DFT results

r2SCAN predicts that Ca4Ga2Si5 (space group P2/m, monoclinic) has an energy above hull of 98 meV/atom, a cohesive energy of 3.82 eV/atom, a states at Fermi level of 0.25 per eV per atom, an unenhanced Sommerfeld coefficient of 6.5 mJ/(mol K²) and a density of 3.04 g/cm³.

PBEsol predicts that CaMgSn (space group Pnma, orthorhombic) has a lowest optical phonon at the zone centre (negative if imaginary) of 61.49 cm⁻¹, a mean linear thermal expansion coefficient at 300 K of 15.98 10⁻⁶/K, a mean Grüneisen parameter at 300 K of 1.382, a heat capacity at constant pressure at 300 K of 73.05 J/(mol K) and an entropy at 298.15 K of 108.03 J/(mol K).

r2SCAN predicts that AgY4Zn (space group P4/mmm, tetragonal) has an energy above hull of 33 meV/atom, a cohesive energy of 3.68 eV/atom, a states at Fermi level of 0.71 per eV per atom, an unenhanced Sommerfeld coefficient of 10.08 mJ/(mol K²) and a density of 5.47 g/cm³.

r2SCAN predicts that Ag2S4SiSr (space group I222, orthorhombic) has an isochoric heat capacity (50 K) of 72.0 J/(mol K), an isochoric heat capacity (100 K) of 120.0 J/(mol K), an isochoric heat capacity (200 K) of 163.2 J/(mol K), an isochoric heat capacity (298 K) of 180.0 J/(mol K), an isochoric heat capacity (600 K) of 193.6 J/(mol K) and an isochoric heat capacity (1000 K) of 197.6 J/(mol K).

r2SCAN predicts that LaCo5P3 (space group Cmcm) has an energy above hull of 0.0 meV/atom, a cohesive energy of 4.91 eV/atom, a states at Fermi level of 0.43 per eV per atom, an unenhanced Sommerfeld coefficient of 9.09 mJ/(mol K²) and a density of 7.42 g/cm³. Experimentally, it has a density of 7.22 g/cm³ (X-ray density, X-ray diffraction).

r2SCAN predicts that Hf6NbZn5 (space group Immm, orthorhombic) has an energy above hull of 23 meV/atom, a cohesive energy of 4.52 eV/atom, a states at Fermi level of 0.77 per eV per atom, an unenhanced Sommerfeld coefficient of 21.8 mJ/(mol K²), a density of 11.36 g/cm³ and a formation energy with spin-orbit coupling of -0.193 eV/atom.

r2SCAN predicts that CaO24Y15 (space group C2, monoclinic) has an energy above hull of 31 meV/atom, a cohesive energy of 7.06 eV/atom, a states at Fermi level of 0.35 per eV per atom, an unenhanced Sommerfeld coefficient of 32.4 mJ/(mol K²) and a density of 4.87 g/cm³.

PBEsol+DMFT predicts that NbSe4V (space group R3m, rhombohedral) ((1,1) superlattice) has an electronic heat capacity coefficient γ of 18.300 mJ/(mol K²).

r2SCAN gives ScPtZn4 (space group P6/mmm) an energy above hull of 47 meV/atom, a cohesive energy of 3.10 eV/atom, a states at Fermi level of 0.40 per eV per atom, an unenhanced Sommerfeld coefficient of 5.70 mJ/(mol K²), a density of 9.14 g/cm³ and a formation energy with spin-orbit coupling of -0.490 eV/atom.

PBEsol+DMFT gives CoIn12Ni (space group I4/mmm, tetragonal) an electronic heat capacity coefficient γ of 20.17 mJ/(mol K²).

r2SCAN predicts that Ca2CuGe3 (space group Pmm2, orthorhombic) has an energy above hull of 40 meV/atom, a cohesive energy of 3.84 eV/atom, a states at Fermi level of 0.27 per eV per atom, an unenhanced Sommerfeld coefficient of 3.84 mJ/(mol K²) and a density of 4.65 g/cm³.

r2SCAN predicts that Cr4Mo (space group I4/m, tetragonal) has an energy above hull of 97 meV/atom, a cohesive energy of 3.82 eV/atom, a states at Fermi level of 0.22 per eV per atom, an unenhanced Sommerfeld coefficient of 2.60 mJ/(mol K²) and a density of 7.49 g/cm³.